Within r2SCAN, Ga2Ir2Gd (space group I4/mmm) is found to have a magnetization M of 1.4 μB per atom.
Within r2SCAN, Sr2Pt3O8 (space group C2/m) is found to have a shear modulus of 41 GPa and a Young's modulus (Y) of 110 GPa.
Within SevenNet-0 (machine-learned potential), Zr2SrBaAs4 (space group P-3m1) (superlattice with a 2 + 2 repeat) is found to have a GH of 23.49 GPa, an E_Hill of 61.97 GPa, a Voigt-Reuss-Hill Poisson ratio ν_VRH of 0.319, a vL (polycrystal) of 3.990 km/s, a transverse sound velocity vt of the polycrystalline aggregate of 2.057 km/s and a Debye temperature (elastic) of 230.2 K.
Au3Pd8Fe (space group P-1) was studied in r2SCAN, where its mean Bader effective charge QB of Fe equals 0.91 e, its mean Bader effective charge QB of Pd equals -0.05 e and its mean Bader effective charge QB of Au equals -0.18 e.
Within r2SCAN+rVV10, NpCsGeI6 (space group C2) is found to have an a-axis electron effective mass of 32 mₑ.
TcNaCsO4 (space group I-4) was studied in r2SCAN+rVV10, where its average technetium spin moment with its induced spin polarisation included equals 1 Bohr magnetons.
Within r2SCAN+rVV10, I4/mcm Ta2B(211) on F-43m InAs(110) (remark: this method failed a lab check: work of separation) is found to have a work of separation of 2.22 J/m^2.
AgCe2Li3S6 (space group C2/m) was studied in HSE06, where its calculated energy gap equals 1.1 eV.